Computed values

monoclinic vanadium ditelluride (VTe2) / PBEsol+DMFT / coefficient of the T-linear term in the electronic heat capacity 9.471 mJ/(mol K²)
LaRhSi2 (lanthanum rhodium silicide) (P21/m), (100) face, 8.8 Å thick layer / PBEsol+DMFT / coefficient of the T-linear term in the electronic heat capacity 5.416 mJ/(mol K²)
Cu7As (Pmmn) / r2SCAN+rVV10 / convex hull distance ΔE_hull 40 meV atom⁻¹ / cohesion energy 3.96 eV atom⁻¹ / D(E_F) 0.30 per eV per atom / bare electronic specific heat coefficient γ 5.76 mJ/(mol K²) / calculated density 8.63 g cm⁻³ [experiment: Cu7As (algodonite, orthorhombic): density = 8.6 g/cm³]
Y2Cu2Te (yttrium copper telluride) (P-6m2) / DFT (r2SCAN) / convex hull distance ΔE_hull 0.0 meV atom⁻¹ / cohesion energy 4.44 eV atom⁻¹ / D(E_F) 0.62 per eV per atom / bare electronic specific heat coefficient γ 7.30 mJ/(mol K²) / calculated density 6.20 g cm⁻³ / spin-orbit-corrected formation energy per atom -0.780 eV atom⁻¹
LaCoCuGe2 (I-4m2) / DFT (r2SCAN) / convex hull distance ΔE_hull 20 meV atom⁻¹ / cohesion energy 4.61 eV atom⁻¹ / D(E_F) 0.33 per eV per atom / bare electronic specific heat coefficient γ 3.85 mJ/(mol K²) / calculated density 7.54 g cm⁻³
Mg5Au4Ge (magnesium gold germanide) (P4/mmm) / DFT (r2SCAN) / convex hull distance ΔE_hull 46 meV atom⁻¹ / cohesion energy 3.11 eV atom⁻¹ / D(E_F) 0.26 per eV per atom / bare electronic specific heat coefficient γ 6.1 mJ/(mol K²) / calculated density 9.17 g cm⁻³ / spin-orbit-corrected formation energy per atom -0.502 eV atom⁻¹
Y-Cu-Al compound Y3Cu4Al2 (C2/m) / DFT (r2SCAN) / convex hull distance ΔE_hull 38 meV atom⁻¹ / cohesion energy 4.27 eV atom⁻¹ / D(E_F) 0.64 per eV per atom / bare electronic specific heat coefficient γ 13.50 mJ/(mol K²) / calculated density 5.57 g cm⁻³
As2 Ga3 Sb1 (P3m1) / DFT (r2SCAN) / lowest optical phonon frequency at Γ (imaginary shown as negative) 44.02 cm^-1 / mean coefficient of linear thermal expansion at T = 300 K 6.522 ×10⁻⁶ K⁻¹ / linear thermal expansivity normal to the c-axis at 300 K 6.667 ×10⁻⁶ K⁻¹ / linear thermal expansion coefficient parallel to the c axis at 300 K 6.232 ×10⁻⁶ K⁻¹ / Gruneisen gamma at 300 K 0.794 / heat capacity at constant pressure (300 K) 141.24 J/(mol K)
Y-Ir-Al compound YIrAl (Pnma) / DFT (r2SCAN) / convex hull distance ΔE_hull 0.0 meV atom⁻¹ / cohesion energy 5.96 eV atom⁻¹ / D(E_F) 0.55 per eV per atom / bare electronic specific heat coefficient γ 3.90 mJ/(mol K²) / calculated density 8.93 g cm⁻³ / spin-orbit-corrected formation energy per atom -1.002 eV atom⁻¹
Sr2CaPaO6 (strontium calcium protactinium oxide) (P21/c) / DFT (r2SCAN) / convex hull distance ΔE_hull 71 meV atom⁻¹ / cohesion energy 6.14 eV atom⁻¹ / D(E_F) 0.40 per eV per atom / bare electronic specific heat coefficient γ 9.4 mJ/(mol K²) / calculated density 5.75 g cm⁻³ / spin-orbit-corrected formation energy per atom -3.270 eV atom⁻¹
trigonal dititanium carbide (Ti2C) (R-3m) / PBEsol+DMFT / coefficient of the T-linear term in the electronic heat capacity 5.631 mJ/(mol K²)
Na8SnP4 (Fd-3m) / DFT (r2SCAN) / constant-volume heat capacity at 50 K 94 J/(mol K) / constant-volume heat capacity at 100 K 208 J/(mol K) / constant-volume heat capacity at 200 K 285 J/(mol K) / constant-volume heat capacity at 298 K 306 J/(mol K) / constant-volume heat capacity at 600 K 320 J/(mol K) / constant-volume heat capacity at 1000 K 322 J/(mol K)